Calculated properties

DFT (r2SCAN) run on amorphous LaAlO3, interstitial F, mean over sites (remark: the same calculation in HSE06 failed its lab check; a learned potential made the glass) finished: (0/-1) defect level above the top of the valence band = 0.36 eV
DFT (r2SCAN) run on tetragonal YCu2Zn2 [#139] finished: EFG V_zz (Y) = 6.09 ×10²¹ V/m², Y quadrupolar asymmetry parameter η_Q = 0.00, EFG V_zz (Cu) = -2.40 ×10²¹ V/m², Cu quadrupolar asymmetry parameter η_Q = 0.00, modulus of the copper nuclear quadrupole coupling e²Qq/h = 12.8 MHz, position of the highest-frequency peak in the copper NQR spectrum = 6.38 MHz
SCAN run on KMnCl3 [Pm-3m], at 1 GPa finished: magnetization M = 0.00 μB/atom
hybrid DFT (HSE06) run on tetragonal AgCu2Al [#139] finished: lowest zone-center optical phonon frequency (negative if imaginary) = 129.9 cm-1